Simulation summary

According to DFT (LDA), PbBr2 (Cmce, no. 64) (remark: doubtful: a label or description may not fit the structure that was computed) has a unit-cell volume of 396.6 Å³, a number of formula units Z of 4 and a volume per atom of 33.05 Å³.

At the DFT-PBE level, WC-type HfN shows a unit-cell volume (2 atoms) of 23.92 Å³.

At the SevenNet-l3i5 (machine-learned potential) level, MgSc2NbO6 (R32, no. 155) shows a unit-cell volume (hexagonal axes) of 366.6 Å³ and a number of atoms in the cell of 30.

According to MACE-MPA-0 (machine-learned potential), Sr2CaZr3O9 (Pm) has a unit-cell volume of 842.7 Å³, a number of formula units Z of 4 and a volume per atom of 14.05 Å³.

At the PET-OMat-S (machine-learned potential) level, Pt3B2 (Imma, no. 74) shows a unit-cell volume of 256.3 Å³ and a number of formula units Z of 4.

According to DFT (r2SCAN), Mg2CrRuO6 (R3, no. 146) has a unit-cell volume (hexagonal axes, 30 atoms) of 306.6 Å³.

According to DFT (LDA), YScPb (I4/mmm, no. 139) has a unit-cell volume (12 atoms) of 302.7 Å³.

At the DFT-PBE level, GaAl2BAs4 (Cm) shows a unit-cell volume of 690.4 Å³ and a number of formula units Z of 4.

At the r²SCAN+rVV10 level, HgNbS2 (Pmc21) shows a unit-cell volume (Z = 2) of 171.4 Å³ and a volume per atom of 21.43 Å³.

According to DFT-PBEsol, YAg2GaH8 (I-4) has a unit-cell volume (24 atoms) of 239.9 Å³ and a volume per atom of 9.997 Å³.

According to DFT (r2SCAN), LaScS3 (Pnma, no. 62) has a unit-cell volume of 457.6 Å³, a number of atoms in the cell of 20 and a volume per atom of 22.88 Å³.

At the r²SCAN+rVV10 level, Rb2PbCd2Se4 (C2/m) shows a unit-cell volume (Z = 2) of 552.6 Å³.

According to DFT (r2SCAN), BaSr2Mg3O6 (C2) has a unit-cell volume (Z = 2) of 379.9 Å³.

At the DFT-PBE level, LiRuF6 (R-3, no. 148) shows a unit-cell volume (hexagonal axes) of 343.2 Å³, a number of atoms in the cell of 24 and a volume per atom of 14.30 Å³.

According to DFT (r2SCAN), Mn3Al2Si4 (Cmcm) has a unit-cell volume (Z = 4) of 463.7 Å³.

At the DFT-PBE level, MnFeCo4Si2 (P4/mmm) shows a unit-cell volume (8 atoms) of 89.44 Å³ and a volume per atom of 11.18 Å³.

At the hybrid DFT (HSE06) level, Ni2AuCu3 (P4/mmm, no. 123) shows a unit-cell volume (6 atoms) of 74.04 Å³ and a volume per atom of 12.34 Å³.

According to optB88-vdW, Sn2Si3C5 (R3m, no. 160) has a unit-cell volume (hexagonal axes) of 417.9 Å³ and a number of formula units Z of 3.

At the DFT-PBEsol level, Ga2AlBN4 (Pm, no. 6) shows a unit-cell volume of 76.96 Å³ and a number of atoms in the cell of 8.

At the MACE-MPA-0 (machine-learned potential) level, ScCdGaC2 (P-4m2, no. 115) shows a unit-cell volume of 79.39 Å³ and a number of atoms in the cell of 5.

At the r²SCAN+U+rVV10 level, TlMnScBr6 (P-31c) shows a unit-cell volume of 580.9 Å³ and a number of atoms in the cell of 18.

According to DFT-PBEsol, AgAlC4N4 (P-43m) has a unit-cell volume of 230.1 Å³, a number of formula units Z of 1 and a volume per atom of 23.01 Å³.

According to r²SCAN+rVV10, NdHf3S6 (Cmcm) has a unit-cell volume (40 atoms) of 894.8 Å³ and a volume per atom of 22.37 Å³.

At the DFT (r2SCAN) level, Sr2Cu2ZnO2Se2 (I4/mmm, no. 139) shows a unit-cell volume of 302.6 Å³ and a number of formula units Z of 2.